barium oxide (No. 216) was studied in r2SCAN, where its density equals 4.90 g/cm³ and its cohesive energy equals 5.10 eV/atom. In the lab, BaO (Fm-3m) shows a cohesive energy of 984 kJ/mol (heats of formation). In the lab, BaO (rock salt, Fm-3m) shows a density of 6.001 g/cm³ (296 K, X-ray density).
MgThN$_{2}$ (No. 166) was studied in r2SCAN, where its density equals 7.84 g/cm³ and its energy above competing phases equals 85 meV/atom.
bismuth orthoborate (No. 14) was studied in r2SCAN, where its density equals 7.00 g/cm³, its energy above competing phases equals 53 meV/atom and its cohesive energy equals 5.33 eV/atom.
ScNi2 (Fd-3m) was studied in PBE, where its density equals 6.52 g/cm³, its energy above competing phases equals -65 meV/atom, its cohesive energy equals 5.07 eV/atom and its states at Fermi level equals 0.70 per eV per atom.
Within r2SCAN, ScHfGaGe$_{3}$ (No. 38) is found to have a density of 7.89 g/cm³, an energy above competing phases of 25 meV/atom, a cohesive energy of 4.68 eV/atom and a states at Fermi level of 0.37 per eV per atom.
Within r2SCAN, potassium pentafluorotellurate (No. 129) is found to have a density of 3.78 g/cm³ and a cohesive energy of 3.64 eV/atom. Experimentally, KTeF5 (Pbcm) has a density of 3.547 g/cm³ (single crystal, 298 K, X-ray density).
weberite-type Na$_{2}$Te$_{2}$O$_{7}$ was studied in r²SCAN+rVV10, where its density equals 5.06 g/cm³, its energy above competing phases equals -52 meV/atom and its cohesive energy equals 3.91 eV/atom.
Within r2SCAN, Zr$_{4}$Rh (No. 87) is found to have a density of 7.49 g/cm³, an energy above competing phases of 19 meV/atom, a cohesive energy of 5.98 eV/atom and a states at Fermi level of 1.03 per eV per atom.
Within r2SCAN, spinel CdAl2O4 (Fd-3m) is found to have a density of 5.21 g/cm³, an energy above competing phases of 28 meV/atom and a cohesive energy of 5.50 eV/atom.
Within r2SCAN, SrPdF$_{4}$ (No. 140) is found to have a density of 4.95 g/cm³, an energy above competing phases of -7 meV/atom and a cohesive energy of 4.41 eV/atom. In experiments on it, the density is 4.97 g/cm³ (KBrF4 type, pycnometry).
Within r²SCAN+rVV10, AgWO3(OH)·H2O (P21) is found to have a density of 6.03 g/cm³, an energy above competing phases of 25 meV/atom and a cohesive energy of 4.71 eV/atom.
Na$_{4}$Ti$_{3}$OsO$_{12}$ (No. 7) was studied in PBEsol, where its density equals 4.68 g/cm³.
Within r²SCAN+rVV10, tetragonal zirconium oxysulfide (No. 129) is found to have a density of 5.64 g/cm³, an energy above competing phases of 8 meV/atom and a cohesive energy of 6.81 eV/atom. In experiments on ZrOS (cubic, P213), the density is 4.87 g/cm³.
Within r2SCAN, Cs2PtP2 (I4/mmm) is found to have a density of 3.88 g/cm³, an energy above competing phases of 103 meV/atom and a cohesive energy of 3.35 eV/atom.
Li2BaZn2 (R-3m) was studied in r2SCAN, where its density equals 3.75 g/cm³, its energy above competing phases equals 39 meV/atom, its cohesive energy equals 1.76 eV/atom and its states at Fermi level equals 0.54 per eV per atom.
Li$_{8}$LaSi$_{4}$ (No. 139) was studied in PBE, where its density equals 2.39 g/cm³, its energy above competing phases equals 142 meV/atom, its cohesive energy equals 2.94 eV/atom and its states at Fermi level equals 0.52 per eV per atom.
Nd$_{4}$TaNb$_{3}$O$_{16}$ (No. 3) was studied in r2SCAN, where its density equals 6.69 g/cm³ and its energy above competing phases equals 1 meV/atom.
NaMn$_{3}$Fe$_{2}$S$_{6}$ (No. 5) was studied in r2SCAN, where its density equals 3.20 g/cm³, its energy above competing phases equals 30 meV/atom, its cohesive energy equals 4.08 eV/atom and its states at Fermi level equals 0.23 per eV per atom.
Within r2SCAN, monoclinic rubidium tantalate is found to have a density of 6.27 g/cm³ and a cohesive energy of 6.30 eV/atom.
Within r²SCAN+U, NiScO$_{2}$ (No. 166) is found to have a density of 4.40 g/cm³ and an energy above competing phases of 298 meV/atom.
Within r²SCAN+U, CoCrF$_{6}$ (No. 14) is found to have a density of 3.97 g/cm³ and an energy above competing phases of -1 meV/atom.
LaB2N3 (P21) was studied in r2SCAN, where its density equals 4.54 g/cm³ and its cohesive energy equals 6.54 eV/atom.
Within r2SCAN, Ge$_{3}$P$_{2}$ (No. 74) is found to have a density of 3.73 g/cm³ and a cohesive energy of 3.67 eV/atom.
Within PBE, Sc$_{3}$AlHf$_{3}$O$_{12}$ (No. 146) is found to have a density of 6.89 g/cm³, an energy above competing phases of 22 meV/atom and a cohesive energy of 7.23 eV/atom.